Simulation summary

Ga2Co3Y (space group Cmmm) | DFT-r2SCAN | yttrium 4d density of states at the Fermi energy per eV per yttrium atom: 0.26 | cobalt 3d density of states at the Fermi energy per eV per cobalt atom: 0.41 | gallium 4s density of states at the Fermi energy per eV per gallium atom: 0.004 | gallium 4p density of states at the Fermi energy per eV per gallium atom: 0.16
NiZrGeAs (space group P4/nmm) | DFT-r2SCAN | m(Ni): 0.31 μ_B
CaAg2In (space group Fm-3m) | DFT-r2SCAN | elastic shear modulus: 19.5 GPa | modulus of elasticity: 52.8 GPa | Poisson coefficient: 0.36 | ρ: 7.17 g/cm^3 | bulk modulus: 61.7 GPa | universal elastic anisotropy index: 0.97
Sr3AlHfTaO9 (space group P3c1), (01-11) surface | DFT-r2SCAN | specific surface energy: 1.37 J/m²